Calculated properties

When rhombohedral Al2CS (R-3m) is calculated with r2SCAN+rVV10, the volume of the unit cell (hexagonal axes, Z = 6) is 368.4 Å³ and the volume per atom is 15.35 Å³.
We ran GGA-PBEsol on Ga3AlSeS5 (Cm) and found that its cell volume is 435.6 Å³ and its number of formula units Z is 2.
We ran MACE-MPA-0 (machine-learned potential) on orthorhombic Pt2AlTh (Cmcm) and found that its unit cell volume is 325.3 Å³, its number of atoms in the cell is 16 and its volume per atom is 20.33 Å³.
We ran PBE+D3 on half-Heusler lithium zinc phosphide and found that its cell volume V is 183.7 Å³ and its number of atoms in the cell is 12.
We ran r2SCANh on trigonal InGaAsN (P3m1) and found that its volume of the unit cell is 226.6 Å³ and its number of formula units Z is 3.
When tetragonal Pt4Pd4Mg (I4/mmm) is calculated with EAM (force field), the unit cell volume is 271.3 Å³, the number of atoms in the cell is 18 and the volume per atom is 15.07 Å³.
We ran HISS on orthorhombic Zn2Ca2Sr5Ba3 (Imm2) and found that its unit cell volume is 1165 Å³ and its number of formula units Z is 2.
We ran rVV10 on triclinic C6Cl8O4 (P-1) and found that its unit-cell volume is 328.4 Å³ and its number of atoms in the cell is 18.
We ran GGA-PBEsol on tetragonal Cs2TeCl4I2 (I4/m) and found that its cell volume is 643.4 Å³ and its number of atoms in the cell is 18.
We ran HSEsol on Cs2HgGeTe4 (I-42m) and found that its unit cell volume is 598.2 Å³, its number of formula units Z is 2 and its volume per atom is 37.39 Å³.
When Ti2AlO (P63/mmc) is calculated with r2SCAN+D3(BJ), the cell volume is 100.8 Å³ and the number of atoms in the cell is 8.
When orthorhombic AlRe3 (Cmcm) is calculated with GGA-PBEsol, the unit cell volume (16 atoms) is 233.5 Å³.
We ran r²SCAN on huttonite (thorium(IV) silicate) and found that its conventional cell volume (24 atoms) is 298.6 Å³.
When triclinic Bi3LuO6 (P1) is calculated with r²SCAN, the unit-cell volume (Z = 2) is 315.6 Å³.
We ran r2SCAN+rVV10 on tetragonal AgLi3Te2 (P-4m2) and found that its conventional cell volume is 139.0 Å³ and its number of atoms in the cell is 6.
We ran RPBE on rhombohedral sodium tetrafluoroantimonate(III) (R-3m) and found that its unit cell volume (hexagonal axes, 18 atoms) is 283.1 Å³.